Formula & Symmetry & Theory & Result \\
\hline
C₂Hf₂NNb & Imm2, orthorhombic & r²SCAN & unit cell volume (Z = 2) 141.7 Å³ \\
Sr2Au3Ga4Al & P-4m2 & r²SCAN & unit cell volume (10 atoms) 211.2 Å³ \\
Ag₄AlCu₃ & Pmm2, orthorhombic & GGA-PBEsol & unit cell volume (Z = 1) 116.2 Å³ \\
Hf₂NTa & Cmmm, orthorhombic & MACE-MPA-0 (machine-learned potential) & volume of the unit cell (8 atoms) 129.6 Å³ \\
PuV2O7 & Pa-3 & r²SCAN & unit-cell volume 782.8 Å³; number of formula units Z 4 \\
As₄BeCdSn₂ & I-4, tetragonal & GGA-PBEsol & unit cell volume (Z = 2) 395.9 Å³; volume per atom 24.75 Å³ \\
Al₂Ga₂N₃P & Fmm2, orthorhombic & SevenNet-l3i5 (machine-learned potential) & unit-cell volume 416.2 Å³; number of atoms in the cell 32 \\
GaLiPdTi & F-43m, cubic & AM05 & volume of the conventional unit cell 222.5 Å³; number of atoms in the cell 16; volume per atom 13.91 Å³ \\
Ga₂P₄Sr₃ & C2/c, monoclinic & r²SCAN & unit-cell volume (Z = 4) 898.6 Å³ \\
SrZnAl & Pnma & r²SCAN & conventional cell volume (Z = 4) 289.6 Å³; volume per atom 24.13 Å³ \\
AlO₅SbSr₂ & P2₁2₁2₁, orthorhombic & r²SCAN & unit cell volume (Z = 4) 531.4 Å³ \\
KNi₂Te₂ & Fmmm, orthorhombic & GGA-PBEsol & volume of the conventional unit cell (20 atoms) 459.9 Å³ \\